First-principles data

Crystal	Symmetry	System	Functional	Remark	Result
delafossite AuAlO$_{2}$	No. 166	-	r2SCAN	-	d$_{NN}$(Al–O) 1.92 angstrom; d$_{NN}$(Au–O) 2.11 angstrom
MgCa2F6	P-31m	-	PBEsol	-	wavenumber of the lowest-lying optical phonon at the Brillouin zone centre (negative if imaginary) -63.74 cm-1; orientationally averaged electronic relative permittivity ε$_{r}$,∞ 2.184; static refractive index n(0) averaged over directions 1.478
YNi5B2	Immm	-	r2SCAN	metallic, and in good metals electrons carry most of the heat	Pugh ratio (K/G) 2.10; speed of longitudinal sound waves 6.48 km/s; transverse speed of sound 3.50 km/s; Debye sound velocity v$_{D}$ 3.90 km/s; Θ$_{D}$ 522 K; glass limit of κ$_{lat}$ 1.5 W m⁻¹ K⁻¹
C$_{12}$H$_{14}$CuO$_{7}$P$_{2}$	No. 15	-	r2SCAN+rVV10	-	energy above hull (E$_{hull}$) 132 meV per atom; atomisation energy per atom 4.93 eV atom⁻¹; crystallographic density D$_{x}$ 1.91 g/cm³
KAs2F7	P21/c	-	r2SCAN+rVV10	-	K-site V$_{zz}$ -1.34 ×10²¹ V/m²; K-site field-gradient asymmetry parameter 0.99; magnitude of e²qQ/h at the K site 1.96 MHz; highest ν$_{NQR}$(K) 1.13 MHz
CsCrP$_{2}$Se$_{6}$S	No. 5	-	r2SCAN+rVV10	-	energy above hull (E$_{hull}$) 4 meV per atom; atomisation energy per atom 3.38 eV atom⁻¹; crystallographic density D$_{x}$ 4.10 g/cm³
Cu$_{2}$MoO$_{4}$	No. 15	-	r2SCAN+rVV10	-	atomic volume 12.0 Å3/atom
Mn$_{3}$Cr$_{2}$V(PO$_{4}$)$_{6}$	No. 1	-	r2SCAN+U	-	d$_{NN}$(P–O) 1.49 angstrom; d$_{NN}$(V–O) 1.82 angstrom; d$_{NN}$(Mn–O) 1.86 angstrom; d$_{NN}$(Cr–O) 1.97 angstrom
Y$_{2}$MgIrO$_{6}$	No. 146	-	HSE06	-	max. abs. magnetic moment per Ir atom (within atomic spheres) 0.51 μB
Li$_{7}$TaO$_{6}$	No. 146	-	r2SCAN	-	gravimetric heat capacity at constant volume (298 K) 0.764 J/(g K)
monoclinic HfZrO$_{4}$(001) [ferroelectric hafnia (100)] grown on Sb$_{2}$TeSe$_{2}$(0001)	-	-	r2SCAN+rVV10	-	work of separation (WoS) 0.316 J/m2; closest atomic contact across the interface 3.23 angstrom
GaAl$_{3}$P$_{4}$	No. 25	-0.75% (100) biaxial strain	PBEsol	-	strain energy 1.362 meV per atom; mean in-plane stress (negative in compression) -1.359 GPa